Ta<sub>68</sub>CsS<sub>8</sub> (space group Cmmm)
functional: r²SCAN
unit cell volume (154 atoms): 2994 Å³
volume per atom: 19.44 Å³

Zn<sub>3</sub>CdS<sub>3</sub>Se (space group Cm)
functional: PBEsol
unit cell volume: 341.7 Å³
number of formula units Z: 2

H4SnNCl3 (space group R3)
functional: r²SCAN
conventional cell volume (hexagonal axes, Z = 3): 539.6 Å³

In<sub>2</sub>CdS<sub>4</sub> (space group R-3m)
functional: r2SCAN+D3(BJ)
conventional cell volume (hexagonal axes, Z = 3): 455.3 Å³

AlPd<sub>2</sub>Ce (space group Pnma)
functional: r²SCAN
unit cell volume: 311.7 Å³
number of atoms in the cell: 16

MoIrK<sub>2</sub>O<sub>6</sub> (space group P4/mmm)
functional: PBE
volume of the conventional unit cell (Z = 1): 122.7 Å³

InGaAl4P2Sb4 (space group Cm)
functional: r²SCAN
cell volume V (24 atoms): 647.1 Å³

Cs<sub>5</sub>(O<sub>2</sub>)<sub>2</sub>(OH)<sub>3</sub>·H<sub>2</sub>O (space group P1)
functional: r²SCAN
cell volume: 347.4 Å³
number of formula units Z: 1

AlFe<sub>4</sub>VSi<sub>2</sub> (space group R-3m)
functional: SevenNet-l3i5 (machine-learned potential)
unit cell volume (hexagonal axes, 24 atoms): 266.6 Å³

Ge2Sn2STe3 (space group Pmmm)
functional: r²SCAN
cell volume: 220.9 Å³
number of atoms in the cell: 8

Au<sub>2</sub>IBr (space group P4<sub>2</sub>cm)
functional: r2SCAN+rVV10
cell volume: 236.3 Å³
number of formula units Z: 2

LaPdGeO (space group P4/nmm)
functional: optPBE-vdW
unit-cell volume: 149.5 Å³
number of atoms in the cell: 8

rock-salt HoSe (space group Fm-3m)
functional: PBE
cell volume: 187.8 Å³
number of formula units Z: 4

Rb2LiInCl6 (space group P4/mmm)
functional: PBEsol
unit cell volume: 269.8 Å³
number of atoms in the cell: 10

GaYO<sub>3</sub> (space group R-3c)
functional: PBEsol
unit-cell volume (hexagonal axes): 327.9 Å³
number of atoms in the cell: 30

rhombohedral B<sub>4</sub>C
functional: SCAN
volume of the unit cell (hexagonal axes, 45 atoms): 329.4 Å³